Within r2SCAN+SOC, holes in AlPrH6 (No. 166) is found to have an absolute Seebeck coefficient S(T = 300 K) at doping level N = 1e+18 cm⁻³ of 590 μV/K, an absolute Seebeck coefficient S(T = 300 K) at doping level N = 1e+19 cm⁻³ of 392 μV/K, an absolute Seebeck coefficient S(T = 300 K) at doping level N = 1e+20 cm⁻³ of 202 μV/K and an absolute Seebeck coefficient S(T = 300 K) at doping level N = 1e+21 cm⁻³ of 69 μV/K.
Electrons in BiSc3S6 (P21/m) was studied in HSE06+SOC, where its absolute Seebeck coefficient S(T = 300 K) at doping level N = 1e+18 cm⁻³ equals -530 μV/K, its absolute Seebeck coefficient S(T = 300 K) at doping level N = 1e+19 cm⁻³ equals -334 μV/K, its absolute Seebeck coefficient S(T = 300 K) at doping level N = 1e+20 cm⁻³ equals -155 μV/K and its absolute Seebeck coefficient S(T = 300 K) at doping level N = 1e+21 cm⁻³ equals -32 μV/K.
Within HSE06+SOC, electrons in CuAuAl2O4 (P-6m2) is found to have an absolute Seebeck coefficient S(T = 300 K) at doping level N = 1e+18 cm⁻³ of -480 μV/K, an absolute Seebeck coefficient S(T = 300 K) at doping level N = 1e+19 cm⁻³ of -285 μV/K, an absolute Seebeck coefficient S(T = 300 K) at doping level N = 1e+20 cm⁻³ of -115 μV/K and an absolute Seebeck coefficient S(T = 300 K) at doping level N = 1e+21 cm⁻³ of -45 μV/K.
Electrons in ordered Mg0.5Zn0.5Te (No. 8) was studied in HSE06+SOC, where its absolute Seebeck coefficient S(T = 300 K) at doping level N = 1e+18 cm⁻³ equals -271 μV/K, its absolute Seebeck coefficient S(T = 300 K) at doping level N = 1e+19 cm⁻³ equals -104 μV/K and its absolute Seebeck coefficient S(T = 300 K) at doping level N = 1e+20 cm⁻³ equals -54 μV/K.
Electrons in ScLiS2 (No. 166) was studied in r2SCAN+SOC, where its absolute Seebeck coefficient S(T = 300 K) at doping level N = 1e+18 cm⁻³ equals -555 μV/K, its absolute Seebeck coefficient S(T = 300 K) at doping level N = 1e+19 cm⁻³ equals -358 μV/K, its absolute Seebeck coefficient S(T = 300 K) at doping level N = 1e+20 cm⁻³ equals -172 μV/K and its absolute Seebeck coefficient S(T = 300 K) at doping level N = 1e+21 cm⁻³ equals -50 μV/K.
Electrons in M′-samarium tantalate was studied in HSE06, where its absolute Seebeck coefficient S(T = 300 K) at doping level N = 1e+18 cm⁻³ equals -608 μV/K, its absolute Seebeck coefficient S(T = 300 K) at doping level N = 1e+19 cm⁻³ equals -411 μV/K, its absolute Seebeck coefficient S(T = 300 K) at doping level N = 1e+20 cm⁻³ equals -220 μV/K and its absolute Seebeck coefficient S(T = 300 K) at doping level N = 1e+21 cm⁻³ equals -68 μV/K.
Within r2SCAN+SOC, holes in Al2SiS (No. 122) is found to have an absolute Seebeck coefficient S(T = 300 K) at doping level N = 1e+18 cm⁻³ of 603 μV/K, an absolute Seebeck coefficient S(T = 300 K) at doping level N = 1e+19 cm⁻³ of 406 μV/K, an absolute Seebeck coefficient S(T = 300 K) at doping level N = 1e+20 cm⁻³ of 224 μV/K and an absolute Seebeck coefficient S(T = 300 K) at doping level N = 1e+21 cm⁻³ of 112 μV/K.
Electrons in NbCuS3 (No. 62) was studied in HSE06+SOC, where its absolute Seebeck coefficient S(T = 300 K) at doping level N = 1e+18 cm⁻³ equals -649 μV/K, its absolute Seebeck coefficient S(T = 300 K) at doping level N = 1e+19 cm⁻³ equals -451 μV/K, its absolute Seebeck coefficient S(T = 300 K) at doping level N = 1e+20 cm⁻³ equals -256 μV/K and its absolute Seebeck coefficient S(T = 300 K) at doping level N = 1e+21 cm⁻³ equals -74 μV/K.
Holes in ordered MoSe1.5S0.5 (No. 156) was studied in r2SCAN+SOC (remark: The undoped crystal's own electrons and holes change the coefficient by 10 μV/K or more up to 10¹⁹ per cm³ at 900 K, and the second set's often at heavier doping and lower temperature too. Those values hang on the gap, and on giving electrons and holes the same relaxation time. r2SCAN usually makes a gap too narrow. HSE06 gives these bands a gap of 1.19 eV), where its absolute Seebeck coefficient S(T = 300 K) at doping level N = 1e+18 cm⁻³ equals 485 μV/K, its absolute Seebeck coefficient S(T = 300 K) at doping level N = 1e+19 cm⁻³ equals 289 μV/K, its absolute Seebeck coefficient S(T = 300 K) at doping level N = 1e+20 cm⁻³ equals 115 μV/K and its absolute Seebeck coefficient S(T = 300 K) at doping level N = 1e+21 cm⁻³ equals 37 μV/K.
Within r2SCAN+SOC, holes in SmIrSi3 (I4mm) (remark: The undoped crystal's own electrons and holes change the coefficient by 10 μV/K or more up to 10²¹ per cm³ at 300 K, up to 10²¹ at 600 K and up to 10²¹ at 900 K, and the second set's often at heavier doping and lower temperature too. Those values hang on the overlap, and on giving electrons and holes the same relaxation time. In the DFT code and without spin-orbit coupling, HSE06 gives these bands no gap) is found to have an absolute Seebeck coefficient S(T = 300 K) at doping level N = 1e+18 cm⁻³ of 2 μV/K, an absolute Seebeck coefficient S(T = 300 K) at doping level N = 1e+19 cm⁻³ of 2 μV/K, an absolute Seebeck coefficient S(T = 300 K) at doping level N = 1e+20 cm⁻³ of 2 μV/K and an absolute Seebeck coefficient S(T = 300 K) at doping level N = 1e+21 cm⁻³ of 4 μV/K.
Within r2SCAN+SOC, holes in Zn(HSeO3)2·2H2O (P21/c) (remark: The holes are so heavy that they may hop rather than move in bands, which the calculation assumes) is found to have an absolute Seebeck coefficient S(T = 300 K) at doping level N = 1e+18 cm⁻³ of 798 μV/K, an absolute Seebeck coefficient S(T = 300 K) at doping level N = 1e+19 cm⁻³ of 599 μV/K, an absolute Seebeck coefficient S(T = 300 K) at doping level N = 1e+20 cm⁻³ of 401 μV/K and an absolute Seebeck coefficient S(T = 300 K) at doping level N = 1e+21 cm⁻³ of 201 μV/K.
Holes in YBi(AsO4)2 (I-4m2) was studied in r2SCAN+SOC, where its absolute Seebeck coefficient S(T = 300 K) at doping level N = 1e+18 cm⁻³ equals 574 μV/K, its absolute Seebeck coefficient S(T = 300 K) at doping level N = 1e+19 cm⁻³ equals 377 μV/K, its absolute Seebeck coefficient S(T = 300 K) at doping level N = 1e+20 cm⁻³ equals 192 μV/K and its absolute Seebeck coefficient S(T = 300 K) at doping level N = 1e+21 cm⁻³ equals 47 μV/K.